DFT results

formula  symmetry  functional  result  measured
Cu$_2$Ce$_2$O$_2$TeSe  No. 99  r2SCAN meta-GGA  energy above the ground-state hull 33 meV per atom; atomization energy per atom 5.37 eV per atom; theoretical density 7.11 g/cm3; formation enthalpy with spin-orbit coupling -2.086 eV per atom  -
LaCuSe2  P21/c  r2SCAN+rVV10  energy above the ground-state hull 46 meV per atom; atomization energy per atom 4.94 eV per atom; theoretical density 6.37 g/cm3  density = 6.65 g/cm³ (monoclinic, X-ray)
VTeI  No. 11  r2SCAN+rVV10  energy above the ground-state hull 58 meV per atom; atomization energy per atom 3.61 eV per atom; theoretical density 5.81 g/cm3; formation enthalpy with spin-orbit coupling -0.630 eV per atom  -
MnAgBrCl$_6$  No. 5  r2SCAN+U+rVV10  energy above the ground-state hull 61 meV per atom; theoretical density 2.92 g/cm3  -
AuAt  No. 12  r2SCAN+rVV10  energy above the ground-state hull 103 meV per atom; theoretical density 9.36 g/cm3; formation enthalpy with spin-orbit coupling 0.181 eV per atom  -
NaMgCo2F8  Cmmm  r2SCAN+U  energy above the ground-state hull 30 meV per atom; theoretical density 3.77 g/cm3  -
CaTlBr$_3$  No. 63  r2SCAN+rVV10  energy above the ground-state hull 0.0 meV per atom; atomization energy per atom 3.59 eV per atom; theoretical density 5.07 g/cm3; formation enthalpy with spin-orbit coupling -1.747 eV per atom  -
C8H20ClCrNO3  C2  r2SCAN+rVV10  energy above the ground-state hull 167 meV per atom; atomization energy per atom 4.14 eV per atom; theoretical density 1.56 g/cm3  -
K2AuVSe4  Fddd  r2SCAN+rVV10  energy above the ground-state hull 13 meV per atom; atomization energy per atom 3.62 eV per atom; theoretical density 4.82 g/cm3; formation enthalpy with spin-orbit coupling -0.950 eV per atom  -
RbHg2UI6  R-3  r2SCAN+U  energy above the ground-state hull 178 meV per atom; theoretical density 5.17 g/cm3  -
FrHPO3F  P-1  r2SCAN meta-GGA  energy above the ground-state hull 0.0 meV per atom; theoretical density 4.43 g/cm3; formation enthalpy with spin-orbit coupling -2.266 eV per atom  -
Na$_6$PoO$_5$  No. 107  r2SCAN meta-GGA  energy above the ground-state hull 25 meV per atom; atomization energy per atom 3.33 eV per atom; theoretical density 4.16 g/cm3; formation enthalpy with spin-orbit coupling -1.374 eV per atom  -
Ca3(SeO4)(TeO3)2  P21  r2SCAN meta-GGA  energy above the ground-state hull 21 meV per atom; atomization energy per atom 4.63 eV per atom; theoretical density 4.08 g/cm3; formation enthalpy with spin-orbit coupling -2.014 eV per atom  -
Rb$_3$TeSe  No. 174  r2SCAN+rVV10  energy above the ground-state hull 2 meV per atom; atomization energy per atom 2.72 eV per atom; theoretical density 3.72 g/cm3; formation enthalpy with spin-orbit coupling -1.177 eV per atom  -
Na6Po2O  P-3m1  r2SCAN meta-GGA  energy above the ground-state hull 13 meV per atom; atomization energy per atom 2.60 eV per atom; theoretical density 4.28 g/cm3; formation enthalpy with spin-orbit coupling -1.040 eV per atom  -
PtBa$_2$H$_6$  No. 64  r2SCAN meta-GGA  energy above the ground-state hull 0.0 meV per atom; atomization energy per atom 3.31 eV per atom; theoretical density 6.07 g/cm3; formation enthalpy with spin-orbit coupling -0.666 eV per atom  -
C$_{10}$H$_9$Cl$_3$IO$_4$S$_4$  No. 2  r2SCAN+rVV10  energy above the ground-state hull 519 meV per atom; atomization energy per atom 4.12 eV per atom; theoretical density 2.20 g/cm3; formation enthalpy with spin-orbit coupling -0.016 eV per atom  -
CuN$_3$  No. 141  r2SCAN+rVV10  energy above the ground-state hull 598 meV per atom; atomization energy per atom 4.07 eV per atom; theoretical density 3.85 g/cm3  CuN3 (tetragonal, I41/a): density = 3.26 g/cm³ (298 K)
HgPb$_2$Cl$_4$  No. 12  r2SCAN+rVV10  energy above the ground-state hull 136 meV per atom; atomization energy per atom 2.86 eV per atom; theoretical density 5.30 g/cm3; formation enthalpy with spin-orbit coupling -1.020 eV per atom  -
HgAsF$_6$Br  No. 1  r2SCAN+rVV10  energy above the ground-state hull 0.0 meV per atom; atomization energy per atom 3.11 eV per atom; theoretical density 5.43 g/cm3; formation enthalpy with spin-orbit coupling -1.931 eV per atom  -
MnCaNa$_2$Cl$_6$  No. 146  r2SCAN+U+rVV10  energy above the ground-state hull 20 meV per atom; theoretical density 2.44 g/cm3  -
SnAg$_2$Te$_3$  No. 36  r2SCAN+rVV10  energy above the ground-state hull 48 meV per atom; atomization energy per atom 3.00 eV per atom; theoretical density 6.02 g/cm3; formation enthalpy with spin-orbit coupling -0.106 eV per atom  -
C$_{22}$H$_{32}$NiO$_4$P$_2$S$_4$  No. 2  r2SCAN+rVV10  energy above the ground-state hull 132 meV per atom; atomization energy per atom 4.56 eV per atom; theoretical density 1.57 g/cm3  -
CeAg2Se3  P2_1/m  r2SCAN+rVV10  energy above the ground-state hull 69 meV per atom; atomization energy per atom 4.08 eV per atom; theoretical density 6.85 g/cm3  -
Pb$_3$Na$_2$I$_8$  No. 12  r2SCAN+rVV10  energy above the ground-state hull 29 meV per atom; atomization energy per atom 2.72 eV per atom; theoretical density 5.25 g/cm3; formation enthalpy with spin-orbit coupling -0.866 eV per atom  -
MnMg$_3$S$_4$  No. 215  r2SCAN meta-GGA  energy above the ground-state hull 34 meV per atom; atomization energy per atom 4.03 eV per atom; theoretical density 2.36 g/cm3  -
Au$_2$KAsS$_4$  No. 23  r2SCAN+rVV10  energy above the ground-state hull 50 meV per atom; atomization energy per atom 3.38 eV per atom; theoretical density 5.25 g/cm3; formation enthalpy with spin-orbit coupling -0.377 eV per atom  -
Pu$_2$RbO$_7$  No. 74  r2SCAN meta-GGA  energy above the ground-state hull 118 meV per atom; atomization energy per atom 5.12 eV per atom; theoretical density 6.71 g/cm3; formation enthalpy with spin-orbit coupling -2.484 eV per atom  -
AgK$_2$Rb$_3$I$_6$  No. 12  r2SCAN+rVV10  energy above the ground-state hull 49 meV per atom; atomization energy per atom 2.78 eV per atom; theoretical density 3.93 g/cm3; formation enthalpy with spin-orbit coupling -1.411 eV per atom  -
UNa$_3$F$_8$  No. 139  r2SCAN+U  energy above the ground-state hull 0.0 meV per atom; theoretical density 4.83 g/cm3  -
C7H5ON  P-1  r2SCAN+rVV10  energy above the ground-state hull 260 meV per atom; atomization energy per atom 5.31 eV per atom; theoretical density 1.38 g/cm3  -
NpCaLi$_2$Cl$_8$  No. 2  r2SCAN+U  energy above the ground-state hull 24 meV per atom; theoretical density 2.88 g/cm3  -